DFT results

- Mn2Si [I4/mmm]: r²SCAN largest local moment 2.70 μ_B, volume magnetization μ0M 0.00 T, magnitude of the spin polarization at the Fermi level 0.00 %, FM stabilisation energy against the most favourable competing order -122 meV per magnetic atom
- TiTcGa [P-3m1]: r²SCAN largest local moment 0.20 μ_B, volume magnetization μ0M 0.05 T, magnitude of the spin polarization at the Fermi level 13 %